[HSE06] In0.375Ga0.625Se (P63/mmc), random alloy: gaps to the conduction edge at other points (M) = 1.74 eV
[HSE06] Zr0.741Te0.259Se2 (P-3m1), randomly substituted solid solution: gaps to the conduction edge at other points (near k = (0, 0.19, 0.09)) = 2.03 eV, gaps to the conduction edge at other points (near k = (0.07, 0, 0.36)) = 2.03 eV, gaps to the conduction edge at other points (near k = (0.18, 0, 0.2)) = 2.05 eV, gaps to the conduction edge at other points (A) = 2.06 eV
[HSE06] BiAsTe3 (R-3m), randomly substituted solid solution: gaps to the conduction edge at other points (zone-boundary point k = (0.5, 0, 0.5)) = 1.06 eV, gaps to the conduction edge at other points (near k = (0.13, 0.13, 0)) = 1.15 eV